Calculated properties

1. CrS2 (R-3m): r2SCAN+rVV10 layer net moment 2.1 μB per formula unit, layer thickness between outermost nuclei 2.76 Å, layer strain when freed -6.3 %, layer spacing in the crystal 5.07 Å, shortest contact between layers 2.63 Å
2. triclinic manganese titanium vanadium selenide (MnTiVSe4) (P1), magnesium at the titanium position (Mg_Ti), 1 in every 4 substituted: HSE06 lattice constant a 3.683 Å, lattice constant b 6.411 Å, lattice constant c 7.151 Å, mean distance from the doped site to its 6 nearest neighbours 2.675 Å, change in volume per atom 1.490 %